DFT results

With PET-MAD-S 1.6+D3(BJ) (machine-learned potential), we obtain for cesium hexachloroplumbate(IV) (Fm-3m) a unit cell volume of 1127 Å³ and a number of atoms in the cell of 36.